Task: estimate the r²SCAN result for Ir3Fe (I4/mmm).
Answer: mean imaginary dielectric constant ε₂ due to interband transitions at wavelengths of 800 to 2500 nm 68

Task: estimate the r²SCAN result for Ga2Sr2Ge (C2/m).
Answer: mean imaginary dielectric constant ε₂ due to interband transitions at wavelengths of 800 to 2500 nm 19

Task: estimate the r²SCAN result for Ag3TeS (R-3).
Answer: mean imaginary dielectric constant ε₂ due to interband transitions at wavelengths of 800 to 2500 nm 17

Task: estimate the r²SCAN+rVV10 result for Tl5SbSe6 (C2/m).
Answer: mean imaginary dielectric constant ε₂ due to interband transitions at wavelengths of 800 to 2500 nm 26

Task: estimate the r²SCAN result for AuCu2Ni (Pmmm).
Answer: mean imaginary dielectric constant ε₂ due to interband transitions at wavelengths of 800 to 2500 nm 36

Q: What does r²SCAN give for Zr4ZnC3 (P63/mmc)?
A: The mean imaginary dielectric constant ε₂ due to interband transitions at wavelengths of 800 to 2500 nm is 34.

Q: What does r²SCAN give for Al3PtMg3Si2 (P-62m)?
A: The mean imaginary dielectric constant ε₂ due to interband transitions at wavelengths of 800 to 2500 nm is 16.

Q: What does r²SCAN give for SnTi2P (R3m)?
A: The mean imaginary dielectric constant ε₂ due to interband transitions at wavelengths of 800 to 2500 nm is 27.